Computed values

HfMnAl5 in P4/mmm, no. 123 was studied in DFT (r2SCAN), where its absorption of a small sphere in water (400 to 700 nm) equals 14 μm²/μm³ and its absorption of a small sphere in water (700 to 1350 nm) equals 3.9 μm²/μm³.
Within r2SCAN+U, NiCr2O7 in P21/c (temperature: 300) is found to have a free path beyond which half of the heat is carried at 300 K by the Boltzmann equation in r2SCAN+U of 8.3 nm.
SrBi2SnS6 in R3, no. 146 was studied in r2SCAN+rVV10, where its field gradient Vzz (Sr) equals 2.84 ×10²¹ V/m², its field gradient's asymmetry (Sr) equals 0.00, its quadrupole coupling size (Sr) equals 21.0 MHz, its highest NQR line (Sr) equals 3.49 MHz, its field gradient Vzz (Sn) equals -0.159 ×10²¹ V/m² and its field gradient's asymmetry (Sn) equals 0.00.
Ba2Sr2Se3Te in I4/mmm was studied in hybrid DFT (HSE06), where its mean electron mass equals 0.39 m_e.